{"formula": "Ag4Sn4Sr3", "sg": "Immm", "xc": "r2SCAN meta-GGA", "mean Bader basin volume (Sr) [Å³]": 21.2, "mean Bader basin volume (Ag) [Å³]": 27.1, "mean Bader basin volume (Sn) [Å³]": 33.2}